{"compound": "TiCuGa", "space_group": "Imma", "method": "r²SCAN", "ε2^inter(3 eV)": 11, "ε2^inter(5 eV)": 13}
{"compound": "Ba3SrAg4", "space_group": "Pmm2", "method": "r²SCAN", "ε2^inter(3 eV)": 4.7, "ε2^inter(5 eV)": 3.0}
{"compound": "Sr2PdSn2", "space_group": "C2/m", "method": "r²SCAN", "ε2^inter(3 eV)": 7.5, "ε2^inter(5 eV)": 5.1}
{"compound": "Ca₂Ir₂InGe₃", "space_group": "Cm", "method": "r²SCAN", "ε2^inter(3 eV)": 11, "ε2^inter(5 eV)": 8.0}
{"compound": "WMn5", "space_group": "F-43m", "method": "r²SCAN", "ε2^inter(0.5 eV)": 79, "ε2^inter(0.75 eV)": 51, "ε2^inter(1 eV)": 55, "ε2^inter(1.25 eV)": 49, "ε2^inter(1.5 eV)": 44, "ε2^inter(2 eV)": 36}
{"compound": "Sc₄Ru₂ZnGa", "space_group": "R3̄m", "method": "r²SCAN", "ε2^inter(3 eV)": 12, "ε2^inter(5 eV)": 10}
{"compound": "Ba₂ZnSn", "space_group": "Fm3̄m", "method": "r²SCAN", "ε2^inter(3 eV)": 4.2, "ε2^inter(5 eV)": 4.4}
{"compound": "W₂RhB₂", "space_group": "Immm", "method": "r²SCAN", "ε2^inter(0.5 eV)": 45, "ε2^inter(0.75 eV)": 40, "ε2^inter(1 eV)": 44, "ε2^inter(1.25 eV)": 38, "ε2^inter(1.5 eV)": 29, "ε2^inter(2 eV)": 32}